Na2SnSe3 in Cc was studied in r²SCAN+rVV10, where its net magnetic moment equals 0.00 μB/formula unit. Within r²SCAN, Sc4ZnGa in I422 is found to have a magnetic moment of 2.43 μB/formula unit. C15 NaPt2 was studied in r²SCAN, where its magnetic moment equals 0.00 μB/formula unit. ReTcO6 in Fm-3m was studied in r²SCAN, where its total magnetic moment equals 0.00 μB/formula unit. Within r²SCAN, ZrSeS in P3m1 is found to have a magnetic moment of 0.00 μB/formula unit. HfPd2Mn in I4/mmm was studied in LDA (VWN) (remark: other calculations of this phase find no net moment), where its total spin moment equals 3.52 μB/formula unit. HfZrFe4 in P-3m1 was studied in optB88-vdW (remark: another spin order may be lower), where its magnetic moment per formula unit equals 6.30 μB. D019 Fe3Ga was studied in r²SCAN, where its total spin moment equals 7.38 μB/formula unit. MgZn2O3 in P3m1 was studied in r²SCAN, where its total spin moment per formula unit equals 0.00 μB. Within r²SCAN+rVV10, LiBeBr3 in P42/mnm is found to have a total magnetic moment per formula unit of 0.00 Bohr magnetons. PrBi2O4I in P4/mmm was studied in r²SCAN (remark: other calculations of this phase find no net moment), where its net magnetic moment equals 1.96 μB/formula unit. Within HSE06+D3, Tl2In2Se3 in P21/c is found to have a magnetic moment of 0.00 μB per formula unit. Within r²SCAN, V7ZnO12 in P-1 (remark: another spin order may be lower) is found to have a total magnetic moment per formula unit of 2.94 μB. BiFe2SbO6 in Cm was studied in r²SCAN (remark: other calculations of this phase find no net moment), where its magnetic moment equals 10.0 μB per formula unit. MnFeCo3Ni3 in P4mm was studied in WC (remark: another spin order may be lower), where its net moment per formula unit equals 10.06 μB. GdCuZn in Imm2 was studied in GGA-PBE, where its magnetic moment equals 0.0 μB/formula unit. BeMnS2 in I-42d was studied in GGA-PBEsol, where its magnetic moment equals 0.00 μB/formula unit. Within HSE, Li2EuGeS4 in I-42m (remark: other calculations of this phase find no net moment) is found to have a magnetic moment of 7.00 μB per formula unit. V4W3Al in Pmmm was studied in GGA-PBEsol, where its net moment per formula unit equals 0.00 μB. Within r²SCAN+rVV10, MoPt2-type VPt2 (remark: in its own antiferromagnetic order) is found to have a net magnetic moment of 0.00 μB per formula unit. WReCo4B2 in Amm2 was studied in r²SCAN, where its net moment per formula unit equals 0.28 μB. MgYCo2Cu2 in Imm2 was studied in r²SCAN-L (remark: another spin order may be lower), where its total spin moment equals 1.63 μB/formula unit. Within r²SCAN, Zr2B in I4/m is found to have a M_tot of 0.00 μB per formula unit. Within r²SCAN, Y2Co3Si5 in C2/c (remark: the magnetic order is undecided) is found to have a net magnetic moment of 0.77 μB/formula unit. Within r²SCAN+rVV10, LiZrSe2Cl in P-3m1 is found to have a magnetic moment per formula unit of 0.00 μB. BaCdSnAs in P4/nmm was studied in r²SCAN, where its total spin moment equals 0.00 μB/formula unit. Within r²SCAN, Cr8Tc in R-3 is found to have a net moment of 0.00 μB/formula unit. Cs2UO4 in I4/mmm was studied in r²SCAN, where its net moment per formula unit equals 0.00 μB. V4Mn5Zn in P4/mmm was studied in r²SCAN, where its total magnetic moment per formula unit equals 0.00 μB. Within OFR2, MnSi2 in I4/mmm (remark: other calculations of this phase find no net moment) is found to have a total magnetic moment per formula unit of 0.95 μB. Pd3TlBiS2 in R-3m was studied in r²SCAN, where its total magnetic moment equals 0.00 μB per formula unit. Within vdW-DF3-opt2, Ta2B3Se in P-3m1 is found to have a magnetic moment of 0.00 μB per formula unit.